Simulation summary

| Compound | Space group | Functional | Result |
|---|---|---|---|
| MgGa$_{2}$S$_{4}$ | C2/c, #15 | r2SCAN shifted to the HSE06 gap | n$_{b}$(589 nm) 2.35; RI at 589 nm (32° from the c axis) 2.36; refractive index at 589 nm in a direction 50° from the a axis 2.42 |
| Cs2CuNiCl6 | I4/mmm | r2SCAN+U+rVV10 shifted to the HSE06 gap | ordinary-ray index of refraction at a wavelength of 589 nm 2.28; refractive index n in the crystallographic c direction at λ = 589 nm 1.92 |
| BaCaMgSbP | Cmc2$_{1}$, #36 | r2SCAN+rVV10 shifted to the HSE06 gap | refractive index n along [100] at λ = 589 nm 3.14; n$_{b}$(589 nm) 3.62; refractive index n in the crystallographic c direction at λ = 589 nm 3.57 |
| Sr$_{2}$LaWO$_{6}$ | C2/m, #12 | r2SCAN+U shifted to the HSE06 gap | refractive index at 589 nm in a direction 9° from the a axis 2.16; n (λ = 589 nm, E at 13° to b) 2.23; RI at 589 nm (30° from the c axis) 2.26 |
| LiSrB9O15 | R3c | r2SCAN shifted to the HSE06 gap | ordinary-ray index of refraction at a wavelength of 589 nm 1.54; refractive index n in the crystallographic c direction at λ = 589 nm 1.56 |
| YbBrCl$_{2}$ | C2/m, #12 | r2SCAN+rVV10 shifted to the HSE06 gap | RI at 589 nm (25° from the c axis) 1.84; refractive index at 589 nm in a direction 45° from the a axis 1.95; n$_{b}$(589 nm) 1.96 |
| V$_{6}$O$_{7}$F$_{5}$ | P1, #1 | r2SCAN+U shifted to the HSE06 gap | refractive index at 589 nm in a direction 22° from the a axis 2.59; n (λ = 589 nm, E at 28° to b) 2.62; RI at 589 nm (17° from the c axis) 2.87 |
| RbCuMgF6 | Imma | r2SCAN shifted to the HSE06 gap | refractive index n along [100] at λ = 589 nm 1.58; n$_{b}$(589 nm) 1.64; refractive index n in the crystallographic c direction at λ = 589 nm 1.57 |